Computed values

Crystal; Symmetry; Functional; Result
I-42d CaGeN2(001) on P63mc GaN(11-20); -; r2SCAN+rVV10; "work of separation 3.30 J/m²; shortest distance across 1.88 Å; interface dipole -2.35 eV"
Sr3C3Te; P-6m2, hexagonal; DFT-r2SCAN; "electrons per atom (filled shells, C 2p) 3.5; band centre from the valence band top (filled shells, C 2p) -3.45 eV; electrons per atom (filled shells, Te 5s) 1.8; band centre from the valence band top (filled shells, Te 5s) -10.23 eV; electrons per atom (filled shells, Te 5p) 5.4; band centre from the valence band top (filled shells, Te 5p) -1.80 eV"